With r²SCAN+rVV10 with HSE06 band edges, we obtain for Ge on As's site in alpha-As2Te3 (C2/m) (site 4i at 0.29 0 0.86) (remark: further charges may be stable) a number of singly occupied orbitals in the 0 charge state of 1 and a number of singly occupied orbitals in the -1 charge state of 0.00.
With r²SCAN with HSE06 band edges, we obtain for Be substituting for B in BBaO<sub>4</sub>Sb (Pnma) a number of singly occupied orbitals in the +1 charge state of 0.00, a number of singly occupied orbitals in the 0 charge state of 1 and a number of singly occupied orbitals in the -1 charge state of 0.00.
Calculations on Sn on Se's site in Sn3TeSe8 (R-3m) (site 18h at 0.16 0.84 0.08) with r²SCAN+rVV10 with HSE06 band edges yield a number of singly occupied orbitals in the +3 charge state of 1, a number of singly occupied orbitals in the +2 charge state of 0.00 and a number of singly occupied orbitals in the +1 charge state of 1.
With r²SCAN with HSE06 band edges, we obtain for interstitial Hf in Ca2HfO4 (Pbam) (remark: further charges may be stable) a number of singly occupied orbitals in the +4 charge state of 0.00, a number of singly occupied orbitals in the +2 charge state of 0.00 and a number of singly occupied orbitals in the +1 charge state of 1.